## Ba5P5Br3 (space group C2/m, No. 12)
r²SCAN+rVV10 results
g(E_F): 0.13 per eV per atom

## ReSc6Sb2 (space group P-62m, No. 189), (10-10) face
RPBE results
RPBE ΔE_ads(*O): -3.401 eV

## PtCo2Sc6 (space group Immm, No. 71)
r2SCAN results
calculated band gap E_g: 0.00 eV

## Hg2CdS2Se (space group R3m, No. 160)
HSE12s results
calculated direct band gap: 0.728 eV

## Sr2SeTe (space group P4/nmm)
HSE06 results
calculated direct band gap: 2.533 eV
m_h* (harmonic average over directions): 0.619 m₀

## c-trizirconium tetranitride (space group I-43d, No. 220), at a temperature of 600 K
r2SCAN results
frequency at which the normalised accumulated lattice thermal conductivity reaches 90%: 366 cm^-1

## CaBiCoO5 (space group P21/c)
r²SCAN+U results
E_hull: 113 meV per atom
D_calc: 5.30 g/cm³
formation energy per atom including spin-orbit coupling: -1.556 eV per atom

## CaP7 (space group P21/c, No. 14), electrons
HSE06 + SOC results
Seebeck coefficient at 900 K and a carrier concentration of 1e+18 cm⁻³: -658 uV/K
Seebeck coefficient at 900 K and a carrier concentration of 1e+19 cm⁻³: -460 uV/K
Seebeck coefficient at 900 K and a carrier concentration of 1e+20 cm⁻³: -267 uV/K
Seebeck coefficient at 900 K and a carrier concentration of 1e+21 cm⁻³: -106 uV/K

## Rb2PdF5 (space group P4/mmm), Br substituting for F (6-fold site), 1 in 20
LAK results
N(E) within ~0.4 eV of E_F: 0.056 states/eV per atom

## glassy Sb48Te35Se17
r²SCAN with HSE06's shift results
remark: a learned potential made the glass
RI at 1550 nm: 4.990

## LaTh4Se5 (space group C2/m)
r²SCAN+rVV10 results
abs. cross section per particle volume (small sphere in water, 400–700 nm): 39 μm²/μm³
abs. cross section per particle volume (small sphere in water, 700–1350 nm): 4.2 μm²/μm³

## La3Zn2Sb3O14 (space group R-3m)
r²SCAN shifted to the HSE06 gap results
refractive index extrapolated to infinite wavelength: 1.96
optical permittivity ε_opt: 3.85
real part of the complex refractive index at 589 nm: 2.00
zero-frequency electronic birefringence Δn(0): 0.024
birefringence at 589 nm: 0.026
Abbe number V_d: 40